Computed values

PBEsol, with HSE06's band energies gives potassium copper phosphide (K$_2$CuP) in #63 an acoustic-mode share of the resistance to electron transport, to the nearest 5 percent of 0.00 %, an electron momentum scattering time of 14 fs, an electron mobility along the highest-mobility axis (full matrix elements) of 96 cm² V⁻¹ s⁻¹, an abs(S) at n$_e$ = 10¹⁸ cm⁻³ (same model) of 390 μV/K, an n-type density-of-states effective mass from HSE06 bands of 0.49 mₑ and a product of the electron mobility and the 3/2 power of the relative DOS effective mass of 20 cm² V⁻¹ s⁻¹.